DFT results

formula	symmetry	theory	result
La3Pt2CuIn3	P-62m	r²SCAN	unit cell volume 214.1 Å³; number of formula units Z 1
Sc12Ni6Ga	Im-3	r²SCAN	unit cell volume 717.4 Å³; number of atoms in the cell 38